DFT results

orthorhombic Fe$_{2}$K$_{3}$O$_{4}$ (Fdd2) (at a temperature of 300 K) was studied in r2SCAN+U, where its lattice component of thermal conductivity (κ$_{l}$) equals 1.6 W/mK, its κ$_{L}$ (isotopically pure) equals 1.6 W/mK, its lattice thermal conductivity at a crystallite size of 100 nm equals 1.4 W/mK, its lattice thermal diffusivity equals 0.73 mm²/s, its constant-volume heat capacity equals 2.23 MJ/(m³ K) and its heat-capacity-weighted mean anharmonic linewidth relative to frequency (%) equals 4.0.

Within r²SCAN, monoclinic Ag$_{2}$Cr$_{2}$GeS$_{6}$ (C2/m) (at a temperature of 300 K) is found to have an a-axis phonon thermal conductivity κ$_{ph}$ of 5.0 W/mK, a κ$_{lat}$ (b axis) of 4.2 W/mK and a lattice thermal conductivity κ$_{l}$ in the c direction of 4.4 W/mK.

trigonal BiHfIrO$_{6}$ (P$\bar{3}$1c) (at a temperature of 300 K) was studied in r²SCAN, where its a-axis phonon thermal conductivity κ$_{ph}$ equals 2.2 W/mK, its κ$_{lat}$ (b axis) equals 2.2 W/mK and its lattice thermal conductivity κ$_{l}$ in the c direction equals 2.3 W/mK.

Within r²SCAN, HgGa4P4Se (R3m) (at 600 K) is found to have a lattice component of thermal conductivity (κ$_{l}$) of 2.1 W/mK, a κ$_{L}$ (isotopically pure) of 2.1 W/mK, a lattice thermal conductivity at a crystallite size of 100 nm of 1.8 W/mK, a lattice thermal diffusivity of 1.1 mm²/s, a constant-volume heat capacity of 1.86 MJ/(m³ K) and a heat-capacity-weighted mean anharmonic linewidth relative to frequency (%) of 6.9.

Within r2SCAN+U, CaCr2O4 (Pmmn) (at 300 K) is found to have an a-axis phonon thermal conductivity κ$_{ph}$ of 23 W/mK, a κ$_{lat}$ (b axis) of 11 W/mK and a lattice thermal conductivity κ$_{l}$ in the c direction of 23 W/mK.

Within r²SCAN, Ti5Si4 (P41212) (at 600 K) (remark: metallic, and in good metals electrons carry most of the heat; the lattice part leaves out scattering by electrons, so may be too high) is found to have a lattice component of thermal conductivity (κ$_{l}$) of 4.5 W/mK, a κ$_{L}$ (isotopically pure) of 4.5 W/mK, a lattice thermal conductivity at a crystallite size of 100 nm of 3.5 W/mK, a lattice thermal diffusivity of 1.7 mm²/s, a constant-volume heat capacity of 2.63 MJ/(m³ K) and a heat-capacity-weighted mean anharmonic linewidth relative to frequency (%) of 1.1.

Within r²SCAN, monoclinic LaO$_{6}$RuSrZn (Pc) (at a temperature of 300 K) is found to have a lattice component of thermal conductivity (κ$_{l}$) of 3.0 W/mK, a κ$_{L}$ (isotopically pure) of 3.0 W/mK, a lattice thermal conductivity at a crystallite size of 100 nm of 2.2 W/mK, a lattice thermal diffusivity of 1.1 mm²/s, a constant-volume heat capacity of 2.73 MJ/(m³ K) and a heat-capacity-weighted mean anharmonic linewidth relative to frequency (%) of 3.2.

Within r²SCAN, Dy3CuSnSe7 (P63, #173) (T = 300 K) is found to have a lattice component of thermal conductivity (κ$_{l}$) of 0.63 W/mK, a κ$_{L}$ (isotopically pure) of 0.63 W/mK, a lattice thermal conductivity at a crystallite size of 100 nm of 0.55 W/mK, a lattice thermal diffusivity of 0.38 mm²/s, a constant-volume heat capacity of 1.64 MJ/(m³ K) and a heat-capacity-weighted mean anharmonic linewidth relative to frequency (%) of 2.5.

When GaN (phase not stated) is measured, the thermal conductivity is 2.3 W/(cm K) (single crystal, freestanding bulk, low dislocation density). rocksalt gallium nitride (at a temperature of 300 K) was studied in r²SCAN, where its lattice component of thermal conductivity (κ$_{l}$) equals 11 W/mK, its κ$_{L}$ (isotopically pure) equals 11 W/mK, its lattice thermal conductivity at a crystallite size of 100 nm equals 7.1 W/mK, its lattice thermal diffusivity equals 3.1 mm²/s, its constant-volume heat capacity equals 3.51 MJ/(m³ K) and its heat-capacity-weighted mean anharmonic linewidth relative to frequency (%) equals 5.9.

Within r²SCAN, trigonal Ba$_{2}$H$_{3}$I (P$\bar{3}$m1) (at a temperature of 300 K) is found to have a lattice component of thermal conductivity (κ$_{l}$) of 2.2 W/mK, a κ$_{L}$ (isotopically pure) of 2.2 W/mK, a lattice thermal conductivity at a crystallite size of 100 nm of 1.9 W/mK, a lattice thermal diffusivity of 1.8 mm²/s, a constant-volume heat capacity of 1.22 MJ/(m³ K) and a heat-capacity-weighted mean anharmonic linewidth relative to frequency (%) of 4.8.

orthorhombic praseodymium indate (Pnma) (at a temperature of 300 K) was studied in r²SCAN, where its lattice component of thermal conductivity (κ$_{l}$) equals 3.9 W/mK, its κ$_{L}$ (isotopically pure) equals 3.9 W/mK, its lattice thermal conductivity at a crystallite size of 100 nm equals 2.7 W/mK, its lattice thermal diffusivity equals 1.6 mm²/s, its constant-volume heat capacity equals 2.47 MJ/(m³ K) and its heat-capacity-weighted mean anharmonic linewidth relative to frequency (%) equals 3.4.

MnZrSnO6 (P42nm) (at 600 K) was studied in r2SCAN+U, where its a-axis phonon thermal conductivity κ$_{ph}$ equals 7.1 W/mK, its κ$_{lat}$ (b axis) equals 7.1 W/mK and its lattice thermal conductivity κ$_{l}$ in the c direction equals 7.2 W/mK.

Within r²SCAN, Na2MgSiO4 (Pc) (at 600 K) is found to have an a-axis phonon thermal conductivity κ$_{ph}$ of 3.1 W/mK, a κ$_{lat}$ (b axis) of 2.7 W/mK and a lattice thermal conductivity κ$_{l}$ in the c direction of 3.5 W/mK.

Ca2SnO4 (Imma) (at 300 K) was studied in r²SCAN, where its lattice component of thermal conductivity (κ$_{l}$) equals 13 W/mK, its κ$_{L}$ (isotopically pure) equals 13 W/mK, its lattice thermal conductivity at a crystallite size of 100 nm equals 7.0 W/mK, its lattice thermal diffusivity equals 5.6 mm²/s, its constant-volume heat capacity equals 2.26 MJ/(m³ K) and its heat-capacity-weighted mean anharmonic linewidth relative to frequency (%) equals 1.2.

Within r2SCAN+U, rhombohedral C$_{2}$CaCoO$_{6}$ (R$\bar{3}$) (at a temperature of 300 K) is found to have a lattice component of thermal conductivity (κ$_{l}$) of 5.6 W/mK, a κ$_{L}$ (isotopically pure) of 5.6 W/mK, a lattice thermal conductivity at a crystallite size of 100 nm of 4.3 W/mK, a lattice thermal diffusivity of 2.3 mm²/s, a constant-volume heat capacity of 2.43 MJ/(m³ K) and a heat-capacity-weighted mean anharmonic linewidth relative to frequency (%) of 2.0.

cubic Al$_{2}$CNb$_{3}$ (P4$_{1}$32) (at a temperature of 300 K) was studied in r²SCAN (remark: metallic, and in good metals electrons carry most of the heat; the lattice part leaves out scattering by electrons, so may be too high), where its lattice component of thermal conductivity (κ$_{l}$) equals 14 W/mK, its κ$_{L}$ (isotopically pure) equals 14 W/mK, its lattice thermal conductivity at a crystallite size of 100 nm equals 7.5 W/mK, its lattice thermal diffusivity equals 5.9 mm²/s, its constant-volume heat capacity equals 2.33 MJ/(m³ K) and its heat-capacity-weighted mean anharmonic linewidth relative to frequency (%) equals 0.31.